Simulation summary

crystal  space group  case  theory  result
AlFe2Ge  P4/mmm, No. 123  P4/mmm ordered phase, 67% dissimilar pairs  PBEsol+DMFT  maximum PM-phase persistent d-shell moment 0.274 μ_B; maximum instantaneous local moment of a d shell 1.642 μ_B; quasiparticle mass enhancement 1.444
Ta2MnFeIr2Al2  P-4m2  -  PBEsol+DMFT  maximum PM-phase persistent d-shell moment 1.035 μ_B; maximum instantaneous local moment of a d shell 1.869 μ_B; quasiparticle mass enhancement 2.639
MnSnSe4  P2/m  sheet, 1 layer  PBEsol+DMFT  maximum PM-phase persistent d-shell moment 3.216 μ_B; maximum instantaneous local moment of a d shell 3.439 μ_B
TiLiKRbOF5  Imm2, No. 44  -  PBEsol+DMFT  maximum PM-phase persistent d-shell moment 0.047 μ_B; maximum instantaneous local moment of a d shell 1.113 μ_B
ZrTi2CrN4  R3m, No. 160  -  PBEsol+DMFT  maximum PM-phase persistent d-shell moment 1.908 μ_B; maximum instantaneous local moment of a d shell 2.444 μ_B
Hf3Pt2NiSi3  P3m1  -  PBEsol+DMFT  maximum PM-phase persistent d-shell moment 0.000 μ_B; maximum instantaneous local moment of a d shell 1.020 μ_B
Cr4V2C3N3  P3m1, No. 156  -  PBEsol+DMFT  maximum PM-phase persistent d-shell moment 0.217 μ_B; maximum instantaneous local moment of a d shell 1.875 μ_B; quasiparticle mass enhancement 1.239
TiAl2  I41/amd  at 5 GPa  PBEsol+DMFT  maximum PM-phase persistent d-shell moment 0.094 μ_B; maximum instantaneous local moment of a d shell 1.650 μ_B; quasiparticle mass enhancement 1.138